Calculated properties

Compound & Symmetry & System & Theory & Remark & Result \\
\hline
hexagonal Zr₄AuC₂P & P6̄m2, No. 187 & - & r2SCAN & - & Zr 4d electron count per atom (filled states) 2.9; Au 5d electron count per atom (filled states) 9.6; occupied Au 5d band centre relative to EF -5.05 eV; C 2p electron count per atom (filled states) 3.3; occupied C 2p band centre relative to EF -3.07 eV; P 3p electron count per atom (filled states) 3.8 \\
a-Te-Ge-Sb (34 at.% Ge and 12 at.% Sb, balance Te) & - & - & r²SCAN+rVV10 & a learned potential made the glass & electronic dielectric constant 19.9; zero-frequency dielectric constant 41.1 \\
lanthanum ytterbium oxide perovskite & - & - & r2SCAN & - & ΔE_hull 0.0 meV/atom; cohesive energy (E_coh) 6.47 eV/atom; density ρ 8.10 g cm⁻³; DFT+SOC formation energy -3.602 eV/atom \\
orthorhombic HfZnGaAl & Pmmm, No. 47 & - & r2SCAN & - & shear modulus 81.4 GPa; E-modulus 198 GPa; transverse contraction ratio 0.22; density ρ 8.73 g cm⁻³; bulk modulus under hydrostatic loading 118 GPa; universal anisotropy index A^U 0.01 \\
tetragonal Na₄Cu₂Co₂O₅ & P4₂/mnm, No. 136 & - & r²SCAN+U & - & calculated min. direct gap 1.10 eV \\
PbZrO3 & Amm2 & - & r²SCAN0 & - & calculated band gap 4.68 eV \\
hexagonal Zr₆CrAl₂ & P6̄2m, No. 189 & - & r2SCAN & - & worst-axis resistivity scaling figure of merit ρ0 × λ 45.4 ×10⁻¹⁶ Ω m² \\
Nb3S3SeTe2 & Cm & - & r²SCAN+D3(BJ) & - & density ρ 5.775 g cm⁻³; ⟨dNN⟩ 2.551 Å; lattice constant a 5.970 Å; cell parameter along the b axis 10.33 Å; lattice parameter c 6.821 Å; interaxial angle β in the conventional cell 104.2 deg \\
film of Sn(100) on Si₃N₄(0001) (β-silicon nitride type) & - & - & r²SCAN+rVV10 & this method failed its lab check & work of separation W_sep 0.82 J/m²; adhesion work (no more than twice the surface energy of the metal) 0.82 J/m²; contact angle θ 68 deg \\
triclinic Cu₅Mn₂(PO₄)₄(OH)₂ & P1̄, No. 2 & - & r²SCAN+U & - & P 3p electron count per atom (filled states) 1.0; P 3p-band center vs. VBM (occupied states) -5.91 eV; O 2p electron count per atom (filled states) 5.1; O 2p-band center vs. VBM (occupied states) -3.81 eV \\
rhombohedral niobium disulphide & R3m, No. 160 & 2D sheet, 2 monolayers & rVV10 & - & cleavage energy Ecl 0.62 J/m² \\
Ba2AsSe3Br & Pnma & - & r²SCAN+rVV10 with HSE06 band edges & - & n-type doping limit below the CBM 1.24 eV \\
trigonal SnC₈Si₃ & P3m1, No. 156 & - & HSE06 & doubtful: it includes the strain energy of another functional's geometry & ΔHf 0.59 eV/atom \\
In6Ga6PN9As2 & P3m1 & far pair & HSE06 & - & calculated energy separation between the highest filled and lowest empty states 0.000 eV \\
monoclinic KSrInAs₂ & C2/m, No. 12 & - & r²SCAN+rVV10 & - & electric field gradient Vzz at K -2.29 ×10²¹ V/m²; ηQ(K) 0.77; absolute value of the nuclear quadrupole coupling constant of potassium 3.33 MHz; highest-frequency K NQR line 1.83 MHz; electric field gradient Vzz at Sr 6.84 ×10²¹ V/m²; ηQ(Sr) 0.04 \\
tetragonal MgHgSi₂As₄(110) slab & I4̄, No. 82 & terminated by As over MgSi, from the bulk band edges & r2SCAN & - & surface electron affinity 3.99 eV \\
marcasite-type ruthenium diarsenide & - & - & r2SCAN & - & calculated min. direct gap 0.95 eV \\
orthorhombic TaMo₃ & Imma, No. 74 & - & r2SCAN & - & stiffness matrix element C11 473 GPa; stiffness matrix element C12 151 GPa; stiffness matrix element C13 149 GPa; stiffness matrix element C22 410 GPa; stiffness matrix element C23 212 GPa; stiffness matrix element C33 409 GPa \\
Ba2Ca(BO3)2 & C2/m & F on O's site, site 4i at 0.28 0 0.18 & HSE06 & - & trap level Et − Ev (-/+) 4.42 eV; trap depth Ec − Et (-/+) 1.48 eV \\
junction between ZnCdS (Zn fraction 0.125) and HgMgS (Hg fraction 0.6875) on a (110) ZnSe₀.₅₆₂₅Te₀.₄₃₇₅ substrate & - & - & HSE06 + spin-orbit coupling & - & conduction band offset Ec(Hg₀.₆₈₇₅Mg₀.₃₁₂₅S) − Ec(Zn₀.₁₂₅Cd₀.₈₇₅S) -0.539 eV; valence band offset Ev(Zn₀.₁₂₅Cd₀.₈₇₅S) − Ev(Hg₀.₆₈₇₅Mg₀.₃₁₂₅S) -0.277 eV; calculated Eg(Zn₀.₁₂₅Cd₀.₈₇₅S) 2.150 eV; calculated Eg(Hg₀.₆₈₇₅Mg₀.₃₁₂₅S) 1.333 eV \\
orthorhombic LaCuHf₂N₄ & Cmcm, No. 63 & Hᵢ center & r²SCAN with HSE06 band edges & - & trap level Et − Ev (0/+) 1.00 eV; trap depth Ec − Et (0/+) 0.00 eV \\
orthorhombic La₂Pd₄Zn₃ & Cmce, No. 64 & - & r2SCAN & - & average Bader charge of La 1.48 e; average Bader charge of Pd -0.82 e; average Bader charge of Zn 0.10 e \\
V2WCo9 & R3m & - & r2SCAN & - & D(EF) with spin-orbit interaction 0.59 per eV per atom; spin-orbit-corrected cohesive energy E_coh 4.86 eV/atom \\
monoclinic Y₂RuO₆ & P2₁/c, No. 14 & calculated at 300 K & r2SCAN & - & lattice heat conductivity 3.2 W/mK; isotopically pure lattice thermal conductivity 3.2 W/mK; κL at 100 nm grain size 2.3 W/mK; lattice thermal diffusivity αL 1.3 mm²/s; heat capacity at constant volume (Cv) 2.52 MJ/(m³ K); heat-capacity-weighted mean anharmonic linewidth relative to frequency (%) 3.2 \\